We ran DFT-r2SCAN on LaPd$_4$In$_2$ (space group I4/mmm, #139) and found that its elastic tensor component C$_{11}$ is 171 GPa, its elastic tensor component C$_{12}$ is 113 GPa, its elastic tensor component C$_{13}$ is 82.5 GPa, its elastic tensor component C$_{33}$ is 161 GPa, its elastic tensor component C$_{44}$ is 30.1 GPa and its elastic tensor component C$_{66}$ is 30.0 GPa.
When Lu$_4$Zr$_3$O$_{12}$ (space group P1, #1) is calculated with DFT-r2SCAN, the elastic tensor component C$_{24}$ is -8.6 GPa, the elastic tensor component C$_{25}$ is -10.0 GPa, the elastic tensor component C$_{26}$ is 18.4 GPa, the elastic tensor component C$_{34}$ is 19.4 GPa, the elastic tensor component C$_{35}$ is 1.9 GPa and the elastic tensor component C$_{36}$ is -15.0 GPa.
We ran DFT-r2SCAN on BaAlSi4O3N5 (space group Cmc21) and found that its elastic tensor component C$_{44}$ is 93.4 GPa, its elastic tensor component C$_{55}$ is 95.8 GPa and its elastic tensor component C$_{66}$ is 46.9 GPa.
We ran r2SCAN+rVV10 and r2SCAN on K2SmP2S7 (space group C2) and found that its elastic tensor component C$_{11}$ is 61.2 GPa, its elastic tensor component C$_{12}$ is 12.7 GPa, its elastic tensor component C$_{13}$ is 7.0 GPa, its elastic tensor component C$_{22}$ is 52.7 GPa, its elastic tensor component C$_{23}$ is 8.7 GPa and its elastic tensor component C$_{33}$ is 29.4 GPa.
We ran DFT-r2SCAN on LaRhTe (space group P3m1, #156) and found that its elastic tensor component C$_{11}$ is 141 GPa, its elastic tensor component C$_{12}$ is 138 GPa, its elastic tensor component C$_{13}$ is 56.8 GPa, its elastic tensor component C$_{33}$ is 110 GPa, its elastic tensor component C$_{44}$ is 38.2 GPa and its elastic tensor component C$_{14}$ is 0.0 GPa.
When CaAgGa$_4$ (space group Cmcm, #63) is calculated with DFT-r2SCAN, the elastic tensor component C$_{11}$ is 94.6 GPa, the elastic tensor component C$_{12}$ is 44.8 GPa, the elastic tensor component C$_{13}$ is 49.2 GPa, the elastic tensor component C$_{22}$ is 118 GPa, the elastic tensor component C$_{23}$ is 34.5 GPa and the elastic tensor component C$_{33}$ is 97.2 GPa.
We ran r2SCAN+rVV10 on AgBi$_2$F$_{12}$ (space group P$\bar{1}$, #2) and found that its elastic tensor component C$_{45}$ is 0.7 GPa, its elastic tensor component C$_{46}$ is -2.3 GPa and its elastic tensor component C$_{56}$ is -1.7 GPa.
We ran r2SCAN+rVV10 on K$_4$Ge(P$_2$S$_6$)$_2$ (space group C2/c, #15) and found that its elastic tensor component C$_{46}$ is 0.5 GPa.
We ran DFT-r2SCAN on Sc$_2$Co$_2$Zn (space group C2/c, #15) and found that its elastic tensor component C$_{11}$ is 154 GPa, its elastic tensor component C$_{12}$ is 72.3 GPa, its elastic tensor component C$_{13}$ is 80.8 GPa, its elastic tensor component C$_{22}$ is 140 GPa, its elastic tensor component C$_{23}$ is 80.2 GPa and its elastic tensor component C$_{33}$ is 154 GPa.
We ran DFT-r2SCAN on DyPtGa (space group Pnma, #62) and found that its elastic tensor component C$_{44}$ is 58.5 GPa, its elastic tensor component C$_{55}$ is 16.0 GPa and its elastic tensor component C$_{66}$ is 28.8 GPa.
We ran DFT-r2SCAN on Sc$_2$Cr$_4$Al$_3$C$_3$ (space group C2/c, #15) and found that its elastic tensor component C$_{46}$ is 0.3 GPa.
When SrLa$_2$PtO$_5$ (space group P4/mbm, #127) is calculated with DFT-r2SCAN, the elastic tensor component C$_{11}$ is 179 GPa, the elastic tensor component C$_{12}$ is 96.1 GPa, the elastic tensor component C$_{13}$ is 79.2 GPa, the elastic tensor component C$_{33}$ is 210 GPa, the elastic tensor component C$_{44}$ is 12.7 GPa and the elastic tensor component C$_{66}$ is 61.9 GPa.
We ran DFT-r2SCAN on V$_4$Ga$_2$CN (space group P$\bar{3}$m1, #164) and found that its elastic tensor component C$_{11}$ is 334 GPa, its elastic tensor component C$_{12}$ is 77.1 GPa, its elastic tensor component C$_{13}$ is 146 GPa, its elastic tensor component C$_{33}$ is 330 GPa, its elastic tensor component C$_{44}$ is 153 GPa and its elastic tensor component C$_{14}$ is -3.0 GPa.
When CrPO$_4$ (space group Pnma, #62) is calculated with r2SCAN+U, the elastic tensor component C$_{11}$ is 189 GPa, the elastic tensor component C$_{12}$ is 25.2 GPa, the elastic tensor component C$_{13}$ is 61.0 GPa, the elastic tensor component C$_{22}$ is 191 GPa, the elastic tensor component C$_{23}$ is 40.4 GPa and the elastic tensor component C$_{33}$ is 178 GPa.
When Y$_2$Au$_3$Zn$_4$Ga (space group P$\bar{4}$m2, #115) is calculated with DFT-r2SCAN, the elastic tensor component C$_{11}$ is 105 GPa, the elastic tensor component C$_{12}$ is 93.0 GPa, the elastic tensor component C$_{13}$ is 97.3 GPa, the elastic tensor component C$_{33}$ is 137 GPa, the elastic tensor component C$_{44}$ is 34.1 GPa and the elastic tensor component C$_{66}$ is 35.1 GPa.
When Ba$_3$Ga$_2$ (space group C2/c, #15) is calculated with DFT-r2SCAN, the elastic tensor component C$_{11}$ is 36.2 GPa, the elastic tensor component C$_{12}$ is 12.1 GPa, the elastic tensor component C$_{13}$ is 16.2 GPa, the elastic tensor component C$_{22}$ is 35.5 GPa, the elastic tensor component C$_{23}$ is 18.2 GPa and the elastic tensor component C$_{33}$ is 34.4 GPa.